Simulation summary

We ran r2SCAN+D3(BJ)-ATM on Mg1 Rb2 Se4 Sn1 (I-4, tetragonal) and found that its mean electronic relative permittivity is 4.407, its long-wavelength refractive index (mean over directions) is 2.099 and its birefringence (extraordinary less ordinary index) is -0.078.